DFT results

Crystal  Symmetry  Functional  Result
Bi1 Cl6 Cu1 Rb2  P-3m1  PBEsol  unit cell volume (Z = 1) 279.0 Å³
Ag1 Cu7  Pmmm  r2SCAN  unit cell volume (Z = 1) 97.76 Å³; volume per atom 12.22 Å³
carbon tetrafluoride  C2/c  r2SCAN+D4  unit cell volume (20 atoms) 251.8 Å³
sodium silanide  Pnma  r2SCAN  unit cell volume (20 atoms) 254.4 Å³; volume per atom 12.72 Å³